First-principles data

Sr3Mn2FeO9 (P-3m1), at 300 K | r2SCAN+U | median mean free path of heat carriers: 16 nm | κ-weighted median phonon speed: 3.5 km s⁻¹ | κ-weighted median phonon relaxation time: 5.2 ps
ZnBa2Sb2 (Cmc21, No. 36), at 300 K | r2SCAN+rVV10 | wavenumber below which vibrational modes carry 50% of the heat current: 30 1/cm | wavenumber below which vibrational modes carry 90% of the heat current: 85 1/cm